First-principles data

| Formula | Space group | Theory | Result |
|---|---|---|---|
| K2PtTeS | No. 44 | r2SCAN+rVV10 | average volume of potassium atoms by Bader partitioning 21.5 Å^3; average volume of platinum atoms by Bader partitioning 26.8 Å^3; average volume of tellurium atoms by Bader partitioning 39.2 Å^3; average volume of sulfur atoms by Bader partitioning 29.8 Å^3 |
| Sc5Pd4Au | P4/mmm | r2SCAN | average volume of scandium atoms by Bader partitioning 10.9 Å^3; average volume of palladium atoms by Bader partitioning 25.0 Å^3; average volume of gold atoms by Bader partitioning 27.1 Å^3 |
| MgFeRh2C | No. 123 | r2SCAN | average volume of magnesium atoms by Bader partitioning 5.5 Å^3; average volume of iron atoms by Bader partitioning 12.4 Å^3; average volume of rhodium atoms by Bader partitioning 18.9 Å^3; average volume of carbon atoms by Bader partitioning 7.9 Å^3 |
| C7H13Cl3HgN2 | Cc | r2SCAN+rVV10 | average volume of nitrogen atoms by Bader partitioning 11.2 Å^3; average volume of hydrogen atoms by Bader partitioning 6.4 Å^3; average volume of mercury atoms by Bader partitioning 23.2 Å^3; average volume of carbon atoms by Bader partitioning 9.4 Å^3; average volume of chlorine atoms by Bader partitioning 32.0 Å^3 |
| ZnMnO2 | No. 122 | r2SCAN+U | average volume of zinc atoms by Bader partitioning 10.6 Å^3; average volume of manganese atoms by Bader partitioning 11.8 Å^3; average volume of oxygen atoms by Bader partitioning 13.8 Å^3 |
| V6AuAl5 | No. 71 | r2SCAN | average volume of vanadium atoms by Bader partitioning 13.4 Å^3; average volume of gold atoms by Bader partitioning 26.2 Å^3; average volume of aluminum atoms by Bader partitioning 14.1 Å^3 |
| Na3AsS3 | No. 198 | r2SCAN | average volume of sodium atoms by Bader partitioning 9.7 Å^3; average volume of arsenic atoms by Bader partitioning 21.8 Å^3; average volume of sulfur atoms by Bader partitioning 34.8 Å^3 |
| Sc2NH2 | No. 164 | r2SCAN | average volume of scandium atoms by Bader partitioning 9.6 Å^3; average volume of nitrogen atoms by Bader partitioning 14.5 Å^3; average volume of hydrogen atoms by Bader partitioning 7.7 Å^3 |
| Sr2GaSi2 | No. 12 | r2SCAN | average volume of strontium atoms by Bader partitioning 20.6 Å^3; average volume of gallium atoms by Bader partitioning 25.9 Å^3; average volume of silicon atoms by Bader partitioning 30.5 Å^3 |
| Cu2TiSn | No. 123 | r2SCAN | average volume of copper atoms by Bader partitioning 14.9 Å^3; average volume of titanium atoms by Bader partitioning 10.9 Å^3; average volume of tin atoms by Bader partitioning 20.7 Å^3 |
| K4Zn2SnSi | No. 38 | r2SCAN | average volume of potassium atoms by Bader partitioning 25.3 Å^3; average volume of zinc atoms by Bader partitioning 31.3 Å^3; average volume of tin atoms by Bader partitioning 55.4 Å^3; average volume of silicon atoms by Bader partitioning 45.2 Å^3 |
| Hg2Sb3Br | No. 15 | r2SCAN+rVV10 | average volume of mercury atoms by Bader partitioning 28.7 Å^3; average volume of antimony atoms by Bader partitioning 31.4 Å^3; average volume of bromine atoms by Bader partitioning 36.3 Å^3 |
| BaCuGa | No. 198 | r2SCAN | average volume of barium atoms by Bader partitioning 29.1 Å^3; average volume of copper atoms by Bader partitioning 22.2 Å^3; average volume of gallium atoms by Bader partitioning 25.6 Å^3 |
| Sc4V2In3N3 | No. 15 | r2SCAN | average volume of scandium atoms by Bader partitioning 10.4 Å^3; average volume of vanadium atoms by Bader partitioning 12.2 Å^3; average volume of indium atoms by Bader partitioning 27.9 Å^3; average volume of nitrogen atoms by Bader partitioning 13.2 Å^3 |
| CoCu | R-3m | r2SCAN | average volume of cobalt atoms by Bader partitioning 10.9 Å^3; average volume of copper atoms by Bader partitioning 11.2 Å^3 |
| Y8SiBi3Te4 | No. 166 | r2SCAN+rVV10 | average volume of yttrium atoms by Bader partitioning 17.1 Å^3; average volume of silicon atoms by Bader partitioning 37.2 Å^3; average volume of bismuth atoms by Bader partitioning 42.8 Å^3; average volume of tellurium atoms by Bader partitioning 42.0 Å^3 |
| LuPtP | No. 187 | r2SCAN | average volume of lutetium atoms by Bader partitioning 13.8 Å^3; average volume of platinum atoms by Bader partitioning 22.5 Å^3; average volume of phosphorus atoms by Bader partitioning 18.2 Å^3 |
| KLiAgCl3 | P21/m | r2SCAN+rVV10 | average volume of potassium atoms by Bader partitioning 20.5 Å^3; average volume of lithium atoms by Bader partitioning 3.5 Å^3; average volume of silver atoms by Bader partitioning 19.1 Å^3; average volume of chlorine atoms by Bader partitioning 31.0 Å^3 |
| C3H9ClN4O7 | No. 2 | r2SCAN+rVV10 | average volume of carbon atoms by Bader partitioning 7.0 Å^3; average volume of hydrogen atoms by Bader partitioning 3.7 Å^3; average volume of oxygen atoms by Bader partitioning 15.6 Å^3; average volume of nitrogen atoms by Bader partitioning 7.8 Å^3; average volume of chlorine atoms by Bader partitioning 31.3 Å^3 |
| CsMgPO4 | No. 14 | r2SCAN | average volume of cesium atoms by Bader partitioning 36.6 Å^3; average volume of magnesium atoms by Bader partitioning 5.1 Å^3; average volume of phosphorus atoms by Bader partitioning 2.7 Å^3; average volume of oxygen atoms by Bader partitioning 18.3 Å^3 |
| SrRh2Ga5 | No. 71 | r2SCAN | average volume of strontium atoms by Bader partitioning 19.0 Å^3; average volume of rhodium atoms by Bader partitioning 21.4 Å^3; average volume of gallium atoms by Bader partitioning 17.2 Å^3 |
| Sr3MgGeN4 | No. 52 | r2SCAN | average volume of strontium atoms by Bader partitioning 18.1 Å^3; average volume of magnesium atoms by Bader partitioning 5.4 Å^3; average volume of germanium atoms by Bader partitioning 9.7 Å^3; average volume of nitrogen atoms by Bader partitioning 19.5 Å^3 |
| LiBaCl3 | Pm-3m | r2SCAN | average volume of lithium atoms by Bader partitioning 3.2 Å^3; average volume of barium atoms by Bader partitioning 27.3 Å^3; average volume of chlorine atoms by Bader partitioning 28.2 Å^3 |
| Ac2Al2Ge | No. 63 | r2SCAN | average volume of actinium atoms by Bader partitioning 29.6 Å^3; average volume of aluminum atoms by Bader partitioning 23.8 Å^3; average volume of germanium atoms by Bader partitioning 35.3 Å^3 |
| ZrVNi | No. 38 | r2SCAN | average volume of zirconium atoms by Bader partitioning 15.1 Å^3; average volume of vanadium atoms by Bader partitioning 14.3 Å^3; average volume of nickel atoms by Bader partitioning 16.4 Å^3 |
| Mg3IrGa | No. 59 | r2SCAN | average volume of magnesium atoms by Bader partitioning 6.9 Å^3; average volume of iridium atoms by Bader partitioning 39.9 Å^3; average volume of gallium atoms by Bader partitioning 31.8 Å^3 |
| ThRuAsN | No. 129 | r2SCAN | average volume of thorium atoms by Bader partitioning 19.9 Å^3; average volume of ruthenium atoms by Bader partitioning 18.0 Å^3; average volume of arsenic atoms by Bader partitioning 20.4 Å^3; average volume of nitrogen atoms by Bader partitioning 13.7 Å^3 |
| Zr6MoAu | I4/mmm | r2SCAN | average volume of zirconium atoms by Bader partitioning 20.0 Å^3; average volume of molybdenum atoms by Bader partitioning 23.6 Å^3; average volume of gold atoms by Bader partitioning 25.5 Å^3 |
| MgHfPd2Ga2 | No. 164 | r2SCAN | average volume of magnesium atoms by Bader partitioning 5.8 Å^3; average volume of hafnium atoms by Bader partitioning 14.5 Å^3; average volume of palladium atoms by Bader partitioning 22.8 Å^3; average volume of gallium atoms by Bader partitioning 17.3 Å^3 |
| Zr6C4Sb | No. 63 | r2SCAN | average volume of zirconium atoms by Bader partitioning 13.7 Å^3; average volume of carbon atoms by Bader partitioning 15.4 Å^3; average volume of antimony atoms by Bader partitioning 29.9 Å^3 |
| Li2MnNpCl8 | No. 10 | r2SCAN+U | average volume of lithium atoms by Bader partitioning 3.9 Å^3; average volume of manganese atoms by Bader partitioning 11.6 Å^3; average volume of neptunium atoms by Bader partitioning 18.3 Å^3; average volume of chlorine atoms by Bader partitioning 31.7 Å^3 |
| Na3CeBi3Se8 | No. 166 | r2SCAN+rVV10 | average volume of sodium atoms by Bader partitioning 9.7 Å^3; average volume of cerium atoms by Bader partitioning 19.4 Å^3; average volume of bismuth atoms by Bader partitioning 23.4 Å^3; average volume of selenium atoms by Bader partitioning 37.4 Å^3 |